We ran r2SCAN meta-GGA on monoclinic K3MnN3 [C2/m] and found that its energy above the hull (EAH) is 0.0 meV atom⁻¹, its cohesive energy is 3.19 eV per atom and its calculated density is 2.88 g/cm³.
We ran r2SCAN meta-GGA on Li3Nd2HoS6 [C2/m] (remark: 4f levels left out) and found that its energy above the hull (EAH) is 22 meV atom⁻¹ and its calculated density is 4.28 g/cm³.
We ran r2SCAN meta-GGA on YAuO3 [P21/m] and found that its energy above the hull (EAH) is 6 meV atom⁻¹, its cohesive energy is 5.29 eV per atom, its calculated density is 8.66 g/cm³ and its formation energy per atom including spin-orbit coupling is -2.094 eV per atom.
We ran r2SCAN+rVV10 on monoclinic CsH4I3 [C2/m] and found that its energy above the hull (EAH) is 31 meV atom⁻¹, its cohesive energy is 2.26 eV per atom, its calculated density is 3.50 g/cm³ and its formation energy per atom including spin-orbit coupling is -0.443 eV per atom.
We ran r2SCAN+rVV10 on orthorhombic CsH [Cmcm] and found that its energy above the hull (EAH) is 16 meV atom⁻¹, its cohesive energy is 1.84 eV per atom and its calculated density is 3.94 g/cm³. Experimentally, CsH (Fm-3m) has a cohesive energy of 82.7 kcal/mol (298 K) and a density of 3410 kg/m³ (298 K).
When FrMg4P3 [P4/mmm] is calculated with r2SCAN+rVV10, the energy above the hull (EAH) is 0.0 meV atom⁻¹, the calculated density is 3.40 g/cm³ and the formation energy per atom including spin-orbit coupling is -0.800 eV per atom.
When SrZrSe3 [Pnma] is calculated with r2SCAN+rVV10, the energy above the hull (EAH) is 0.0 meV atom⁻¹, the cohesive energy is 5.10 eV per atom and the calculated density is 5.36 g/cm³.
We ran r2SCAN meta-GGA on monoclinic Ac2O6PuRb3 [C2/m] and found that its energy above the hull (EAH) is 22 meV atom⁻¹, its cohesive energy is 5.18 eV per atom, its calculated density is 7.13 g/cm³ and its formation energy per atom including spin-orbit coupling is -2.709 eV per atom.
When triclinic Ag2BaGeSSe3 [P1] is calculated with r2SCAN+rVV10, the energy above the hull (EAH) is 3 meV atom⁻¹, the cohesive energy is 3.84 eV per atom and the calculated density is 5.63 g/cm³.
We ran r2SCAN meta-GGA on orthorhombic CsO5PaSr2 [Immm] and found that its energy above the hull (EAH) is 10 meV atom⁻¹, its cohesive energy is 5.94 eV per atom, its calculated density is 6.07 g/cm³ and its formation energy per atom including spin-orbit coupling is -3.190 eV per atom.
We ran r2SCAN meta-GGA on tetragonal O8PaV2Y [I-4m2] and found that its energy above the hull (EAH) is 75 meV atom⁻¹, its cohesive energy is 6.81 eV per atom, its calculated density is 5.64 g/cm³ and its formation energy per atom including spin-orbit coupling is -3.266 eV per atom.
We ran r2SCAN+U on monoclinic Cu3HoO8Pb2Sr2 [P2_1/c] (remark: 4f levels left out) and found that its energy above the hull (EAH) is 5 meV atom⁻¹, its calculated density is 7.77 g/cm³, its non-4f contribution to the total magnetic moment is 0.00 μB per formula unit and its formation energy per atom including spin-orbit coupling is -1.986 eV per atom.
When rhombohedral Sr3RhCmO6 [R-3c] is calculated with r2SCAN meta-GGA, the energy above the hull (EAH) is 0.0 meV atom⁻¹, the cohesive energy is 5.60 eV per atom, the calculated density is 7.36 g/cm³, the total magnetic moment is 0.00 μB per formula unit and the formation energy per atom including spin-orbit coupling is -2.717 eV per atom.
When cubic CoK2N6NaO12 [Fm-3] is calculated with r2SCAN+U, the energy above the hull (EAH) is 99 meV atom⁻¹ and the calculated density is 2.74 g/cm³.
When C28H16Br4N4 [P-1] is calculated with r2SCAN+rVV10, the energy above the hull (EAH) is 398 meV atom⁻¹, the cohesive energy is 5.23 eV per atom and the calculated density is 2.01 g/cm³.
When trigonal FeO6RaRu [P312] is calculated with r2SCAN+U, the energy above the hull (EAH) is 78 meV atom⁻¹, the calculated density is 6.01 g/cm³ and the formation energy per atom including spin-orbit coupling is -1.643 eV per atom.
We ran r2SCAN meta-GGA on trigonal BaInNpO6 [P-31c] and found that its energy above the hull (EAH) is 156 meV atom⁻¹, its cohesive energy is 5.42 eV per atom, its calculated density is 6.29 g/cm³ and its formation energy per atom including spin-orbit coupling is -2.596 eV per atom.
When monoclinic P5Tm [P2_1/m] is calculated with r2SCAN meta-GGA (remark: 4f levels left out), the energy above the hull (EAH) is 0.0 meV atom⁻¹ and the calculated density is 4.51 g/cm³.
When monoclinic K2O9Ti4 [C2/m] is calculated with r2SCAN meta-GGA, the energy above the hull (EAH) is 0.0 meV atom⁻¹, the cohesive energy is 6.18 eV per atom and the calculated density is 3.44 g/cm³.
We ran r2SCAN+U on triclinic BaCa2CuF8 [P-1] and found that its energy above the hull (EAH) is 89 meV atom⁻¹ and its calculated density is 4.01 g/cm³.
We ran r2SCAN+rVV10 on trigonal AgCl6HgNp [P312] and found that its energy above the hull (EAH) is 84 meV atom⁻¹, its cohesive energy is 3.33 eV per atom, its calculated density is 5.31 g/cm³ and its formation energy per atom including spin-orbit coupling is -1.405 eV per atom.
When orthorhombic MnS5Sr2Y [Cmc2_1] is calculated with r2SCAN meta-GGA, the energy above the hull (EAH) is 60 meV atom⁻¹, the cohesive energy is 4.83 eV per atom and the calculated density is 3.70 g/cm³.
When monoclinic K2P2S7Sm [C2] is calculated with r2SCAN+rVV10 (remark: 4f levels left out), the energy above the hull (EAH) is 0.0 meV atom⁻¹ and the calculated density is 2.73 g/cm³.
We ran r2SCAN+rVV10 on triclinic C12H14I2N2O8 [P-1] and found that its energy above the hull (EAH) is 579 meV atom⁻¹, its cohesive energy is 4.33 eV per atom, its calculated density is 2.30 g/cm³ and its formation energy per atom including spin-orbit coupling is -0.100 eV per atom.
When trigonal O6TeY2 [P321] is calculated with r2SCAN meta-GGA, the energy above the hull (EAH) is 12 meV atom⁻¹, the cohesive energy is 5.84 eV per atom, the calculated density is 5.42 g/cm³ and the formation energy per atom including spin-orbit coupling is -2.770 eV per atom.
We ran r2SCAN+rVV10 on monoclinic C6H10Cl2N2 [C2/c] and found that its energy above the hull (EAH) is 163 meV atom⁻¹, its cohesive energy is 4.38 eV per atom and its calculated density is 1.49 g/cm³.
We ran r2SCAN+rVV10 on rhombohedral Br3Cs8HI4 [R-3m] and found that its energy above the hull (EAH) is 55 meV atom⁻¹, its cohesive energy is 2.83 eV per atom, its calculated density is 3.76 g/cm³ and its formation energy per atom including spin-orbit coupling is -1.649 eV per atom.
When monoclinic GeNaNbO5 [P2_1/c] is calculated with r2SCAN meta-GGA, the energy above the hull (EAH) is 0.0 meV atom⁻¹, the cohesive energy is 5.60 eV per atom and the calculated density is 4.33 g/cm³.
When Tl3TeCl7 [Cm] is calculated with r2SCAN+rVV10, the energy above the hull (EAH) is 65 meV atom⁻¹, the cohesive energy is 2.71 eV per atom, the calculated density is 4.65 g/cm³ and the formation energy per atom including spin-orbit coupling is -0.948 eV per atom.
We ran r2SCAN meta-GGA on tetragonal CaLa2S4 [I-42d] and found that its energy above the hull (EAH) is 14 meV atom⁻¹, its cohesive energy is 5.60 eV per atom and its calculated density is 4.49 g/cm³. Experimentally, CaLa2S4 (I-43d) has a density of 4.524 g/cm³.
When cubic CeOs4Sb12 [Im-3] is calculated with r2SCAN meta-GGA, the energy above the hull (EAH) is 0.0 meV atom⁻¹, the cohesive energy is 4.18 eV per atom, the calculated density is 9.58 g/cm³ and the formation energy per atom including spin-orbit coupling is -0.228 eV per atom.
When rhombohedral Mg2O6SbSc [R3] is calculated with r2SCAN meta-GGA, the energy above the hull (EAH) is 0.0 meV atom⁻¹, the cohesive energy is 5.45 eV per atom, the calculated density is 4.71 g/cm³ and the formation energy per atom including spin-orbit coupling is -2.745 eV per atom.